Calculated properties

compound, symmetry, method, formation energy from the elements [eV atom⁻¹]
La2UO6, P-3m1, r2SCAN, -3.60